marcasite LiO<sub>2</sub> / r²SCAN / net magnetic moment: 0.00 μB/formula unit
Co<sub>4</sub>Pd<sub>3</sub>Pt<sub>3</sub>Ni<sub>2</sub> in P1 / GGA-PBEsol (remark: another spin order may be lower) / net magnetic moment: 10.73 μB/formula unit
ScHf<sub>5</sub>N<sub>6</sub> in C2/m / r²SCAN / net magnetic moment: 0.00 μB/formula unit
Ti<sub>4</sub>Al<sub>3</sub>Ru in Im-3m / GGA-PBEsol (remark: another spin order may be lower) / net magnetic moment: 1.32 μB/formula unit
Hf<sub>3</sub>VGeBi in P4/nmm / r²SCAN+rVV10 / net magnetic moment: 0.00 μB/formula unit
Sr3V2O8 in R-3m / r²SCAN / net magnetic moment: 0.00 μB/formula unit
RbTi<sub>2</sub>W<sub>3</sub>N<sub>6</sub> in P-6m2 / r²SCAN (remark: the magnetic order is undecided) / net magnetic moment: 1.05 μB/formula unit
TiCr<sub>6</sub>Ge<sub>6</sub> in P6/mmm / GGA-PBE / net magnetic moment: 0.00 μB/formula unit
Fe6IrGa in R-3m / r²SCAN / net magnetic moment: 17.35 μB/formula unit
pseudowollastonite-type SrGeO<sub>3</sub> in C2/c / r²SCAN / net magnetic moment: 0.00 μB/formula unit
SrGa2GeSiO8 in P21/c / r²SCAN / net magnetic moment: 0.00 μB/formula unit
Ta<sub>3</sub>VS<sub>7</sub>Se in P3m1 / HSE (remark: another spin order may be lower) / net magnetic moment: 1.57 μB/formula unit
LaCoGeH in P4/nmm / GGA-PBEsol / net magnetic moment: 0.00 μB/formula unit
SrAg<sub>2</sub>As<sub>2</sub> in I4/mmm / r²SCAN / net magnetic moment: 0.00 μB/formula unit
Hf<sub>2</sub>Ni<sub>2</sub>Sn in P4<sub>2</sub>/mnm / GGA-PBE / net magnetic moment: 0.00 μB/formula unit
Mg<sub>2</sub>FeRuO<sub>6</sub> in R3 / r²SCAN / net magnetic moment: 2.0 μB/formula unit
BaMgSi in P-62m / r²SCAN / net magnetic moment: 0.00 μB/formula unit
Fe5Sn in P-3m1 / HSE / net magnetic moment: 14.21 μB/formula unit
NiBe3 in Immm / r²SCAN / net magnetic moment: 0.00 μB/formula unit
Ra2Cu3O4Br2 in I4/mmm / r²SCAN / net magnetic moment: 0.9 μB/formula unit
SrEuNBr in P6<sub>3</sub>mc / r²SCAN (remark: the magnetic order is undecided) / net magnetic moment: 7.0 μB/formula unit
Ga<sub>2</sub>Al<sub>5</sub>Te<sub>10</sub> in R3 / r²SCAN+rVV10 / net magnetic moment: 0.00 μB/formula unit
InOF in Fddd / HSE / net magnetic moment: 0.00 μB/formula unit
AgScIr<sub>2</sub>O<sub>6</sub> in C2/m / r²SCAN (remark: the magnetic order is undecided) / net magnetic moment: 2.0 μB/formula unit